1. Dy2OS2 (Pnma): DFT-r2SCAN electron Frohlich coupling 1.60, electron polaron binding 71 meV, electron polaron mass 0.70 m_e, hole Frohlich coupling 2.42, hole polaron binding 111 meV, hole polaron mass 2.3 m_e
2. Mo5PtV6 (Immm): DFT-r2SCAN unscreened plasma energy of free electrons 4.60 eV, least unscreened plasma energy over polarisations 4.42 eV, lowest plasmon 11.26 eV, plasmonic quality −ε1/ε2 at 633 nm 0.19, sunlight absorbed by an opaque piece 33 %, daylight through a 10 nm film 15 %
3. TaNbSn2Se6Te2 (P3m1): DFT-HSE06 calculated band gap 0.00 eV
4. MgLaAgSi2 (I-4m2), (100) surface, 8.5 Å film: DFT-PBEsol work function 3.77 eV